Simulation summary

Q: What does DFT (r2SCAN) give for cubic Pr$_{2}$Pd$_{2}$O$_{7}$ (space group Fd-3m, cubic)?
A: The density is 7.07 g/cm³ and the decomposition energy (negative if stable) is -31 meV/atom.

Q: What does DFT (r2SCAN) give for orthorhombic Ag$_{5}$Au$_{6}$In (space group Immm, orthorhombic)?
A: The reflectivity for light of wavelength 450 nm is 54 %, the reflectivity for light of wavelength 550 nm is 76 %, the reflectivity for light of wavelength 633 nm is 87 % and the reflectivity for light of wavelength 650 nm is 88 %.

Q: What does r2SCAN+rVV10 give for La6As2PSe3 (space group C2/m)?
A: The CIELAB lightness is 56, the CIELAB a* is -10, the CIELAB b* is -7 and the chroma in the CIE L*a*b* colour space is 12.

Task: estimate the DFT (r2SCAN) result for rhombohedral Ba$_{2}$Pd$_{6}$SiB (space group R-3m, rhombohedral).
Answer: electronic density of states at the Fermi level N(E$_{F}$) 0.54 per eV per atom

Task: estimate the r2SCAN shifted to the HSE06 gap result for monoclinic Ba$_{3}$(PO$_{4}$)$_{2}$ (barium orthophosphate) (space group P2$_{1}$/c, monoclinic).
Answer: static index of refraction (electronic only) 1.58, high-frequency dielectric constant ε$_{∞}$ 2.50, 589 nm refractive index 1.59, long-wavelength Δn 0.028, birefringence at a wavelength of 589 nm 0.029 and Abbe value 61
Experimentally, Ba3(PO4)2 (R-3m) has a refractive index of 1.645 (at 589 nm, greatest principal value).

Task: estimate the DFT (r2SCAN) result for LuTaC2 (space group R-3m).
Answer: mean atomic volume 12.4 Å3/atom

Task: estimate the DFT (r2SCAN) result for tetragonal URuGa$_{5}$ (space group P4/mmm, tetragonal) (remark: not the ground state; doubtful).
Answer: formation enthalpy -0.42 eV/atom

Task: estimate the HSE06 with spin-orbit coupling result for tetragonal perovskite BTO (at the r²SCAN equilibrium geometry).
Answer: calculated direct band gap 3.72 eV
Measurements on it find a smallest direct gap of 3.05 eV (tetragonal, single crystal, 298 K, from k^2 extrapolation, optical absorption edge).